Simulation summary

compound, symmetry, system, theory, remark, result
BSe, -, "sheet, two layers, parallel, Se over B", DFT (LDA), -, adhesion energy between the two layers 0.114 J m-2
Cu2Mn3Cr(PO4)6, P1, -, r²SCAN+U, -, hole effective mass mh* at 5° from the b* axis 2.5 mₑ; mh at 19° to [100] 3.4 mₑ; effective mass of holes at 20° to the c-axis 17 mₑ
Ca2Al(SO4)2ClF2·4H2O, I4/m, -, DFT-r2SCAN, -, root-mean-square displacement of calcium along the c axis at 298 K 0.086 Å; square root of the mean-square displacement (MSD) of Ca along an axis normal to c at 298 K 0.104 Å; root-mean-square displacement of aluminum along the c axis at 298 K 0.079 Å; square root of the mean-square displacement (MSD) of Al along an axis normal to c at 298 K 0.111 Å; root-mean-square displacement of hydrogen along the c axis at 298 K 0.172 Å; square root of the mean-square displacement (MSD) of H along an axis normal to c at 298 K 0.183 Å
Rh3Cu, C2/m, -, DFT-r2SCAN, -, C44 140 GPa; C55 108 GPa; C66 104 GPa; C15 9.1 GPa; C25 24.4 GPa; C35 -44.2 GPa
ScCrSi, Pnma, -, DFT-r2SCAN, -, largest spin magnetic moment in an atom-centered sphere 3.09 μB; stabilization energy of the best altermagnetic state over the best competing magnetic state -340 meV per magnetic atom
MnRhPdGa, F-43m, -, LDA (VWN), -, magnetic moment 1.1 μB per atom
Fe6NiPd5, Immm, -, DFT-r2SCAN, -, N_3d(EF) of Fe in states/(eV·Fe atom) 0.72; N_3d(EF) of Ni in states/(eV·Ni atom) 0.35; N_4d(EF) of Pd in states/(eV·Pd atom) 0.17
ordered In0.2Ga0.8P0.8Sb0.2, R3m, -, DFT-PBEsol, -, heat of formation -0.2 eV/atom
V3W3B8, Pmm2, -, DFT-r2SCAN, -, ρ 10.33 g/cc; decomposition energy ΔEd (compound minus competing phases) 22 meV atom⁻¹; cohesion energy 6.87 eV/atom; density of states at the Fermi level 0.32 per eV per atom
γ-GeSi2N4, -, -, DFT-PBEsol, without LO-TO splitting, highest optical phonon frequency at Γ 927 cm⁻¹
Zr4AuAlN2, P-6m2, -, MACE-MPA-0 (machine-learned potential), -, C44 62.14 GPa; νH 0.305; longitudinal sound velocity vl (polycrystalline) 5.358 km s⁻¹; polycrystalline transverse sound velocity 2.838 km s⁻¹; Debye temperature (elastic) 370.5 K
Ca2MgWN4, Pmn21, -, DFT-r2SCAN, -, electronic dielectric constant 4.68; ionic contribution to the dielectric constant 5.09; refr. index 2.16; double refraction 0.051; below-bandgap Fresnel reflectance 0.135; electronic polarizability 16.2 Å³ per formula unit